{"compound": "AgSn2Te4", "space_group": "R-3m", "method": "r2SCAN+rVV10", "permittivity at 633 nm (ε1)": 5.5, "permittivity at 633 nm (ε2)": 13}
{"compound": "ScMgNi₄", "space_group": "F4̄3m", "method": "DFT-r2SCAN", "permittivity at 633 nm (ε1)": -11, "permittivity at 633 nm (ε2)": 15}
{"compound": "Cs₂PdAt₆", "space_group": "Fm3̄m", "method": "r2SCAN+rVV10", "permittivity at 633 nm (ε1)": -0.20, "permittivity at 633 nm (ε2)": 1.9}
{"compound": "Y3Ag3Al8", "space_group": "Immm", "method": "DFT-r2SCAN", "permittivity at 633 nm (ε1)": -0.45, "permittivity at 633 nm (ε2)": 28}
{"compound": "Sr₂IrAu₃Sn₄", "space_group": "P4̄m2", "method": "DFT-r2SCAN", "permittivity at 633 nm (ε1)": -7.7, "permittivity at 633 nm (ε2)": 13}
{"compound": "ScRh₆SiAs₃", "space_group": "P6̄m2", "method": "DFT-r2SCAN", "permittivity at 633 nm (ε1)": 6.3, "permittivity at 633 nm (ε2)": 22}
{"compound": "LaMg₂PtSn", "space_group": "I4mm", "method": "DFT-r2SCAN", "permittivity at 633 nm (ε1)": -8.3, "permittivity at 633 nm (ε2)": 17}
{"compound": "La₃Pd₃Zn", "space_group": "Cmcm", "method": "DFT-r2SCAN", "permittivity at 633 nm (ε1)": -6.7, "permittivity at 633 nm (ε2)": 14}
{"compound": "Ba₃Au₂As₄", "space_group": "C2/m", "method": "r2SCAN+rVV10", "permittivity at 633 nm (ε1)": 7.3, "permittivity at 633 nm (ε2)": 9.8}
{"compound": "NiRh2Pd2", "space_group": "P-3m1", "method": "DFT-r2SCAN", "permittivity at 633 nm (ε1)": -16, "permittivity at 633 nm (ε2)": 32}
{"compound": "HfTi₂InB", "space_group": "P4/mmm", "method": "DFT-r2SCAN", "permittivity at 633 nm (ε1)": 17, "permittivity at 633 nm (ε2)": 18}
{"compound": "Y₆SnGe₂Se₃", "space_group": "C2/m", "method": "r2SCAN+rVV10", "permittivity at 633 nm (ε1)": 4.8, "permittivity at 633 nm (ε2)": 9.7}
{"compound": "SmCu₂Ge₂", "space_group": "I4/mmm", "method": "DFT-r2SCAN", "permittivity at 633 nm (ε1)": -1.0, "permittivity at 633 nm (ε2)": 16}
{"compound": "RuZn₂", "space_group": "I4₁/amd", "method": "DFT-r2SCAN", "permittivity at 633 nm (ε1)": 4.9, "permittivity at 633 nm (ε2)": 16}
{"compound": "La₄SbPTe₂", "space_group": "P2/m", "method": "r2SCAN+rVV10", "permittivity at 633 nm (ε1)": 8.2, "permittivity at 633 nm (ε2)": 3.4}
{"compound": "SrPd2GeSb", "space_group": "P4/nmm", "method": "DFT-r2SCAN", "permittivity at 633 nm (ε1)": -8.9, "permittivity at 633 nm (ε2)": 9.2}
{"compound": "Sc3TiGa12", "space_group": "P4/mmm", "method": "DFT-r2SCAN", "permittivity at 633 nm (ε1)": -3.1, "permittivity at 633 nm (ε2)": 36}
{"compound": "Ca₂Cu₃Ga₂", "space_group": "C2/m", "method": "DFT-r2SCAN", "permittivity at 633 nm (ε1)": -7.4, "permittivity at 633 nm (ε2)": 12}
{"compound": "YAuZn₂Al", "space_group": "Imm2", "method": "DFT-r2SCAN", "permittivity at 633 nm (ε1)": -6.4, "permittivity at 633 nm (ε2)": 11}
{"compound": "PdInSn₂", "space_group": "P2₁/m", "method": "DFT-r2SCAN", "permittivity at 633 nm (ε1)": -18, "permittivity at 633 nm (ε2)": 27}
{"compound": "La₂V₂N₅", "space_group": "C2/m", "method": "DFT-r2SCAN", "permittivity at 633 nm (ε1)": 9.5, "permittivity at 633 nm (ε2)": 3.5}
{"compound": "ordered Ta₀.₅Nb₀.₅Au", "space_group": "Pmma", "method": "DFT-r2SCAN", "permittivity at 633 nm (ε1)": -1.6, "permittivity at 633 nm (ε2)": 24}
{"compound": "La₃Ir₇Cu₂", "space_group": "R3̄m", "method": "DFT-r2SCAN", "permittivity at 633 nm (ε1)": -9.3, "permittivity at 633 nm (ε2)": 28}
{"compound": "tungsten digermanide", "space_group": "I4/mmm", "method": "DFT-r2SCAN", "permittivity at 633 nm (ε1)": 34, "permittivity at 633 nm (ε2)": 32}
{"compound": "Ni₅SiS₂", "space_group": "I4/mmm", "method": "r2SCAN+rVV10", "permittivity at 633 nm (ε1)": -2.0, "permittivity at 633 nm (ε2)": 25}
{"compound": "U₂ScB₆C₃", "space_group": "P6/mmm", "method": "DFT-r2SCAN", "permittivity at 633 nm (ε1)": 2.6, "permittivity at 633 nm (ε2)": 16}
{"compound": "Nb₂RhTe₄", "space_group": "C2/m", "method": "DFT-r2SCAN", "permittivity at 633 nm (ε1)": 8.8, "permittivity at 633 nm (ε2)": 15}